{"formula": "ordered Zr0.5Ti0.5C", "sg": "R-3m", "xc": "DFT (LDA)", "unit cell volume (hexagonal axes, 12 atoms) [Å³]": 133.2}
{"formula": "ordered Sn0.75Ge0.25O2", "sg": "Cmmm", "xc": "SevenNet-l3i5 (machine-learned potential)", "volume of the conventional unit cell [Å³]": 285.0, "number of atoms in the cell": 24}
{"formula": "ScZr2Al2", "sg": "P4/mbm", "xc": "DFT (r2SCAN)", "conventional cell volume [Å³]": 208.0, "number of formula units Z": 2, "volume per atom [Å³]": 20.80}
{"formula": "Mo3Ni3Ge2P", "sg": "P-62m", "xc": "DFT (r2SCAN)", "unit cell volume [Å³]": 116.5, "number of atoms in the cell": 9, "volume per atom [Å³]": 12.95}
{"formula": "BaCu2P2", "sg": "I4/mmm", "xc": "SOGGA", "conventional cell volume [Å³]": 181.0, "number of formula units Z": 2, "volume per atom [Å³]": 18.10}
{"formula": "AgCuSe6", "sg": "C2/m", "xc": "rev-vdW-DF2", "unit-cell volume (Z = 2) [Å³]": 388.2}
{"formula": "Ba4ScSbTa2O12", "sg": "P4/mmm", "xc": "DFT-PBEsol", "unit cell volume [Å³]": 285.3, "number of atoms in the cell": 20}
{"formula": "vacancy-ordered double perovskite Rb2TeCl6", "sg": "Fm-3m", "xc": "PET-MAD-S 1.6 (machine-learned potential)", "volume of the conventional unit cell (36 atoms) [Å³]": 1093}
{"formula": "In5NAs4", "sg": "R3m", "xc": "PET-MAD-S 1.6 (machine-learned potential)", "volume of the conventional unit cell (hexagonal axes, Z = 3) [Å³]": 768.1}
{"formula": "Ba2SiH", "sg": "Pmn21", "xc": "DFT (r2SCAN)", "unit cell volume (16 atoms) [Å³]": 470.9}
{"formula": "MgZrIrCo", "sg": "F-43m", "xc": "DFT-PBEsol", "volume of the unit cell (Z = 4) [Å³]": 243.5}
{"formula": "Cs4MoO4(O2)", "sg": "C2", "xc": "DFT (r2SCAN)", "cell volume V (22 atoms) [Å³]": 562.1}
{"formula": "ordered Zn0.625Cd0.375S", "sg": "Cm", "xc": "MACE-MPA-0 (machine-learned potential)", "unit cell volume (32 atoms) [Å³]": 714.4}
{"formula": "NbRh", "sg": "P2/m", "xc": "DFT-PBEsol", "cell volume V (Z = 3) [Å³]": 92.19}
{"formula": "LiO3Cl", "sg": "P21/m", "xc": "DFT-PBEsol", "unit-cell volume [Å³]": 132.1, "number of formula units Z": 2}
{"formula": "Y2HfP3", "sg": "I4/mmm", "xc": "DFT (r2SCAN)", "volume of the unit cell [Å³]": 251.3, "number of atoms in the cell": 12}